r2SCAN predicts that cubic ruthenium hafnium silicide Ru2HfSi (space group Fm-3m, no. 225) (at 600 K) has a 50% thermal conductivity accumulation frequency at 100 nm grain size of 124 cm^-1 and a 90% thermal conductivity accumulation frequency at 100 nm grain size of 221 cm^-1.

r2SCAN predicts that hexagonal praseodymium cadmium phosphide PrCd3P3 (space group P6_3/mmc, no. 194) has an electron band mass of 0.56 m_e.

r2SCAN with HSE06's shift predicts that amorphous 63Nb2O5–37La2O3 (mol%) (remark: a learned potential made the glass) has a computed Tauc-plot optical bandgap of 4.434 eV and an index of refraction at 633 nm of 2.133.

r2SCAN gives HfTaPd6 (space group P63/mmc) a size of the Ta NMR quadrupolar coupling C_Q of 1570 MHz and a highest pure quadrupole resonance frequency of tantalum of 336 MHz.

PET-OMat-S (machine-learned potential) gives In4GaAsSb4 (space group R3m) (remark: without LO-TO splitting) a maximum zone-center phonon frequency (no LO-TO splitting) of 195 cm^-1.

r2SCAN predicts that cubic Cd4TeSe3 (space group P-43m, no. 215) has a Kurtz–Perry effective second-harmonic generation coefficient d_KP of 35.1 pm/V, a max. d_SHG (all polarizations parallel) of 48.0 pm/V, an optical refractive index of 2.62 and a Miller's ratio of 0.174 pm/V.

PBEsol gives monoclinic Mg8TiSi3S16 (space group Pm, no. 6) a computed lowest direct bandgap of 2.237 eV.

r2SCAN+rVV10 gives rhombohedral InSb2Se (space group R3m, no. 160) an electronic DOS at the Fermi energy of 0.40 per eV per atom.

HISS gives a (1 0 1) slab of tetragonal Ru2CoAl3 intermetallic (space group P4/mmm, no. 123) (8.4 Å film) (remark: doubtful: the cells may be in different spin or electronic states, so their differences needn't come from the stated change) an electronic DOS in a window of about ±0.2 eV centered on the Fermi energy of 0.194 states/eV per atom.

HSE06 gives rhombohedral copper indium hafnium oxide CuInHf2O6 (space group R3, no. 146) (remark: doubtful: it includes the strain energy of another functional's geometry) a formation energy from the elements of -2.6 eV per atom.

r2SCAN+rVV10 gives orthorhombic silver bismuth aluminum selenide Ag2BiAlSe4 (space group Pmn2_1, no. 31) a bulk elastic modulus of 41 GPa.

r2SCAN+rVV10 predicts that orthorhombic niobium telluride NbTe5 (space group Cmcm, no. 63) has an average partial charge on niobium by Bader partitioning of 1.27 e and an average partial charge on tellurium by Bader partitioning of -0.25 e.

r2SCAN+rVV10 gives triclinic C16H12AgClN2O4S (space group P-1, no. 2) an average partial charge on silver by Bader partitioning of 0.66 e, an average partial charge on carbon by Bader partitioning of 0.11 e, an average partial charge on oxygen by Bader partitioning of -1.04 e, an average partial charge on nitrogen by Bader partitioning of -1.32 e, an average partial charge on hydrogen by Bader partitioning of 0.09 e and an average partial charge on sulfur by Bader partitioning of 0.01 e.

PBEsol predicts that Ti4GeB2P (space group P-6m2) has an average volume per atom of 14 Å3/atom.

r2SCAN predicts that tetragonal In2AsP (space group P4/mmm, no. 123) has a ρ of 6.352 g/cm^3 and a nearest-neighbor distance averaged over all atoms of 2.794 Å.

r2SCAN+U+rVV10 predicts that triclinic thallium silver molybdenum chloride TlAg2MoCl8 (space group P-1, no. 2) has an electron band mass of 2.30 m_e.